We ran r2SCAN+rVV10 on Sr$_{2}$Ag$_{2}$BiSb (strontium silver bismuth antimonide) (space group No. 187) and found that its B/G is 1.57, its speed of longitudinal sound waves is 3.52 km/s, its shear wave velocity is 2.06 km/s, its average sound speed v$_{avg}$ is 2.29 km/s, its Debye temperature θ$_{D}$ is 222 K and its minimum lattice contribution to the thermal conductivity is 0.45 W/m-K.
When Ti$_{5}$SnN (titanium tin nitride) (space group No. 71) is calculated with DFT-r2SCAN (remark: metallic, and in good metals electrons carry most of the heat), the B/G is 1.64, the speed of longitudinal sound waves is 6.58 km/s, the shear wave velocity is 3.82 km/s, the average sound speed v$_{avg}$ is 4.24 km/s, the Debye temperature θ$_{D}$ is 507 K and the minimum lattice contribution to the thermal conductivity is 1.3 W/m-K.
We ran DFT-r2SCAN on intermetallic AgAu$_{3}$Zn$_{4}$ (space group No. 166) (remark: metallic, and in good metals electrons carry most of the heat) and found that its B/G is 5.39, its speed of longitudinal sound waves is 3.50 km/s, its shear wave velocity is 1.35 km/s, its average sound speed v$_{avg}$ is 1.53 km/s, its Debye temperature θ$_{D}$ is 182 K and its minimum lattice contribution to the thermal conductivity is 0.55 W/m-K.
When CoCrO4 (space group Pnma) is calculated with r2SCAN+U, the B/G is 1.61, the speed of longitudinal sound waves is 4.14 km/s, the shear wave velocity is 2.42 km/s, the average sound speed v$_{avg}$ is 2.68 km/s, the Debye temperature θ$_{D}$ is 344 K and the minimum lattice contribution to the thermal conductivity is 0.93 W/m-K.
We ran DFT-r2SCAN on Ti$_{2}$B$_{3}$ (titanium boride) (space group No. 63) (remark: metallic, and in good metals electrons carry most of the heat) and found that its B/G is 1.02, its speed of longitudinal sound waves is 11.0 km/s, its shear wave velocity is 7.19 km/s, its average sound speed v$_{avg}$ is 7.88 km/s, its Debye temperature θ$_{D}$ is 1115 K and its minimum lattice contribution to the thermal conductivity is 3.2 W/m-K.
When Ba8Bi10O27 (space group R-3) is calculated with DFT-r2SCAN (remark: metallic, and in good metals electrons carry most of the heat), the B/G is 2.24, the speed of longitudinal sound waves is 4.50 km/s, the shear wave velocity is 2.38 km/s, the average sound speed v$_{avg}$ is 2.66 km/s, the Debye temperature θ$_{D}$ is 311 K and the minimum lattice contribution to the thermal conductivity is 0.79 W/m-K.
We ran DFT-r2SCAN on intermetallic CaRh$_{2}$Sn$_{2}$ (space group No. 129) (remark: metallic, and in good metals electrons carry most of the heat) and found that its B/G is 4.25, its speed of longitudinal sound waves is 4.30 km/s, its shear wave velocity is 1.82 km/s, its average sound speed v$_{avg}$ is 2.06 km/s, its Debye temperature θ$_{D}$ is 221 K and its minimum lattice contribution to the thermal conductivity is 0.57 W/m-K.
We ran DFT-r2SCAN on intermetallic ScRh$_{2}$ (space group No. 227) (remark: metallic, and in good metals electrons carry most of the heat) and found that its B/G is 2.33, its speed of longitudinal sound waves is 5.89 km/s, its shear wave velocity is 3.08 km/s, its average sound speed v$_{avg}$ is 3.44 km/s, its Debye temperature θ$_{D}$ is 405 K and its minimum lattice contribution to the thermal conductivity is 1.0 W/m-K.
We ran DFT-r2SCAN on VCrB$_{2}$ (vanadium chromium boride) (space group No. 38) (remark: metallic, and in good metals electrons carry most of the heat) and found that its B/G is 1.28, its speed of longitudinal sound waves is 10.1 km/s, its shear wave velocity is 6.27 km/s, its average sound speed v$_{avg}$ is 6.92 km/s, its Debye temperature θ$_{D}$ is 1006 K and its minimum lattice contribution to the thermal conductivity is 3.0 W/m-K.
When C$_{5}$H$_{8}$N$_{2}$O$_{3}$ (space group No. 4) is calculated with r2SCAN+rVV10, the B/G is 2.62, the speed of longitudinal sound waves is 4.27 km/s, the shear wave velocity is 2.15 km/s, the average sound speed v$_{avg}$ is 2.41 km/s, the Debye temperature θ$_{D}$ is 357 K and the minimum lattice contribution to the thermal conductivity is 1.2 W/m-K.
We ran DFT-r2SCAN on intermetallic SrPd$_{3}$Zn$_{2}$ (space group No. 191) (remark: metallic, and in good metals electrons carry most of the heat) and found that its B/G is 2.14, its speed of longitudinal sound waves is 4.55 km/s, its shear wave velocity is 2.44 km/s, its average sound speed v$_{avg}$ is 2.73 km/s, its Debye temperature θ$_{D}$ is 308 K and its minimum lattice contribution to the thermal conductivity is 0.76 W/m-K.
We ran DFT-r2SCAN on ScTi6Sn4 (space group R-3m) (remark: metallic, and in good metals electrons carry most of the heat) and found that its B/G is 1.98, its speed of longitudinal sound waves is 5.26 km/s, its shear wave velocity is 2.89 km/s, its average sound speed v$_{avg}$ is 3.22 km/s, its Debye temperature θ$_{D}$ is 354 K and its minimum lattice contribution to the thermal conductivity is 0.84 W/m-K.